Simulation summary

r²SCAN (on a learned potential's structures, which DFT didn't relax again where its forces were small, with any size correction from that potential's own relaxations) run on Mg2ZnO3 (space group Immm), ion: Li, by: interstitial, directions: 1 finished: lithium interstitial migration energy along the most favorable pathway = 1.099 eV